Computed values

| Compound | Symmetry | Theory | Remark | Result |
|---|---|---|---|---|
| CsK2Mn3(P2O7)2Cl | P2/c | r2SCAN+U | - | elastic constant C11 81.1 GPa; elastic constant C12 21.0 GPa; elastic constant C13 16.8 GPa; elastic constant C22 112 GPa; elastic constant C23 26.9 GPa; elastic constant C33 78.5 GPa |
| CsTmZnSe3 | Cmcm | r2SCAN+rVV10 | - | elastic constant C44 12.0 GPa; elastic constant C55 26.0 GPa; elastic constant C66 17.8 GPa |
| Zr2V4Al3N3 | C2/c | r2SCAN meta-GGA | - | elastic constant C46 2.0 GPa |
| Mg3SeS2 | Immm | r2SCAN meta-GGA | - | elastic constant C44 55.3 GPa; elastic constant C55 49.0 GPa; elastic constant C66 55.7 GPa |
| Yb4MgPd | F-43m | r2SCAN meta-GGA | - | elastic constant C11 62.3 GPa; elastic constant C12 22.1 GPa; elastic constant C44 14.0 GPa |
| ScFeZn11 | C2/m | r2SCAN meta-GGA | - | elastic constant C11 137 GPa; elastic constant C12 75.2 GPa; elastic constant C13 68.7 GPa; elastic constant C22 150 GPa; elastic constant C23 79.4 GPa; elastic constant C33 161 GPa |
| Ba2BiAlS5 | Cmc2_1 | r2SCAN+rVV10 and r2SCAN | - | elastic constant C44 19.2 GPa; elastic constant C55 38.5 GPa; elastic constant C66 28.4 GPa |
| Sc2MgCo | P4/mmm | r2SCAN meta-GGA | - | elastic constant C11 145 GPa; elastic constant C12 20.6 GPa; elastic constant C13 43.7 GPa; elastic constant C33 86.2 GPa; elastic constant C44 59.0 GPa; elastic constant C66 30.1 GPa |
| AgCrZrSe4 | Imma | r2SCAN meta-GGA | - | elastic constant C11 95.5 GPa; elastic constant C12 44.6 GPa; elastic constant C13 56.2 GPa; elastic constant C22 114 GPa; elastic constant C23 58.9 GPa; elastic constant C33 80.9 GPa |
| Ni2MnV3(PO4)6 | P1 | r2SCAN+U | - | elastic constant C11 212 GPa; elastic constant C12 120 GPa; elastic constant C13 105 GPa; elastic constant C22 225 GPa; elastic constant C23 110 GPa; elastic constant C33 231 GPa |
| SeF | P1 | r2SCAN+rVV10 | - | elastic constant C44 4.4 GPa; elastic constant C55 11.1 GPa; elastic constant C66 3.9 GPa; elastic constant C14 0.0 GPa; elastic constant C15 -1.8 GPa; elastic constant C16 0.8 GPa |
| LaCrSeO6 | P-31c | r2SCAN+U | - | elastic constant C11 279 GPa; elastic constant C12 133 GPa; elastic constant C13 99.4 GPa; elastic constant C33 209 GPa; elastic constant C44 62.0 GPa; elastic constant C15 29.4 GPa |
| CrMnIr6 | P-6m2 | r2SCAN meta-GGA | - | elastic constant C11 545 GPa; elastic constant C12 175 GPa; elastic constant C13 164 GPa; elastic constant C33 545 GPa; elastic constant C44 117 GPa |
| Co3Ni4Pd | C2/m | r2SCAN meta-GGA | - | elastic constant C46 -11.6 GPa |
| Mo4Fe2C | Fd-3m | r2SCAN meta-GGA | - | elastic constant C11 440 GPa; elastic constant C12 169 GPa; elastic constant C44 113 GPa |
| SrMgPdGe2 | I-4m2 | r2SCAN meta-GGA | - | elastic constant C11 125 GPa; elastic constant C12 35.1 GPa; elastic constant C13 48.6 GPa; elastic constant C33 140 GPa; elastic constant C44 51.2 GPa; elastic constant C66 37.2 GPa |
| Mg6RhBi2 | P-62m | r2SCAN meta-GGA | - | elastic constant C11 69.2 GPa; elastic constant C12 37.2 GPa; elastic constant C13 40.7 GPa; elastic constant C33 61.4 GPa; elastic constant C44 13.6 GPa |
| Gd2Cu(SO4)2(TeO3)2 | P-1 | r2SCAN meta-GGA | - | elastic constant C45 6.7 GPa; elastic constant C46 -3.7 GPa; elastic constant C56 2.7 GPa |
| CrZrTi2S6 | R3 | r2SCAN meta-GGA | - | elastic constant C15 3.0 GPa |
| Ca3B2N4 | Pnnm | r2SCAN meta-GGA | - | elastic constant C11 195 GPa; elastic constant C12 45.0 GPa; elastic constant C13 48.7 GPa; elastic constant C22 156 GPa; elastic constant C23 78.9 GPa; elastic constant C33 144 GPa |
| Ca6CuAg5 | Cmmm | r2SCAN meta-GGA | - | elastic constant C11 62.7 GPa; elastic constant C12 25.8 GPa; elastic constant C13 32.0 GPa; elastic constant C22 63.6 GPa; elastic constant C23 31.8 GPa; elastic constant C33 57.0 GPa |
| Ta3Nb2B6 | Cmmm | r2SCAN meta-GGA | - | elastic constant C11 584 GPa; elastic constant C12 137 GPa; elastic constant C13 181 GPa; elastic constant C22 592 GPa; elastic constant C23 165 GPa; elastic constant C33 518 GPa |
| Sr2Pd4Ga3Bi | P-4m2 | r2SCAN meta-GGA | - | elastic constant C11 114 GPa; elastic constant C12 57.1 GPa; elastic constant C13 74.7 GPa; elastic constant C33 108 GPa; elastic constant C44 24.7 GPa; elastic constant C66 15.8 GPa |
| BaCaAl4 | P-3m1 | r2SCAN meta-GGA | - | elastic constant C11 103 GPa; elastic constant C12 25.0 GPa; elastic constant C13 26.0 GPa; elastic constant C33 85.8 GPa; elastic constant C44 30.1 GPa; elastic constant C14 -4.7 GPa |
| BaPtGa2 | Cmcm | r2SCAN meta-GGA | - | elastic constant C11 127 GPa; elastic constant C12 37.2 GPa; elastic constant C13 62.1 GPa; elastic constant C22 81.1 GPa; elastic constant C23 42.8 GPa; elastic constant C33 95.7 GPa |
| Pt2P | Cmc2_1 | r2SCAN meta-GGA | - | elastic constant C11 216 GPa; elastic constant C12 121 GPa; elastic constant C13 143 GPa; elastic constant C22 274 GPa; elastic constant C23 132 GPa; elastic constant C33 279 GPa |
| K3Hg11 | Immm | r2SCAN meta-GGA | - | elastic constant C44 7.0 GPa; elastic constant C55 2.0 GPa; elastic constant C66 6.5 GPa |
| Cu6OF11 | P1 | r2SCAN meta-GGA | - | elastic constant C45 -11.6 GPa; elastic constant C46 -1.3 GPa; elastic constant C56 1.7 GPa |
| Ta4W3Ru | Pmmm | r2SCAN meta-GGA | - | elastic constant C11 448 GPa; elastic constant C12 176 GPa; elastic constant C13 171 GPa; elastic constant C22 409 GPa; elastic constant C23 205 GPa; elastic constant C33 419 GPa |
| Zn2Ti3O8 | C2/m | r2SCAN meta-GGA | - | elastic constant C44 81.2 GPa; elastic constant C55 52.6 GPa; elastic constant C66 37.9 GPa; elastic constant C15 3.1 GPa; elastic constant C25 -28.2 GPa; elastic constant C35 -49.0 GPa |
| CaAg2(SeO3)2 | C2/m | r2SCAN meta-GGA | elastically unstable | elastic constant C11 108 GPa; elastic constant C12 22.8 GPa; elastic constant C13 64.9 GPa; elastic constant C22 119 GPa; elastic constant C23 52.4 GPa; elastic constant C33 89.3 GPa |
| Sc5HfP6 | C2/m | r2SCAN meta-GGA | - | elastic constant C44 91.1 GPa; elastic constant C55 90.7 GPa; elastic constant C66 77.0 GPa; elastic constant C15 -19.6 GPa; elastic constant C25 19.9 GPa; elastic constant C35 -0.1 GPa |